Within r2SCAN meta-GGA, Eu2Zn(BO3)2 [No. 12] is found to have a V/N of 11.4 Å³/atom. CsRbCu2F8 [No. 82] was studied in r2SCAN meta-GGA, where its unsigned quadrupole coupling constant (QCC) of Rb equals 2.27 MHz and its highest NQR transition frequency for Rb equals 1.13 MHz.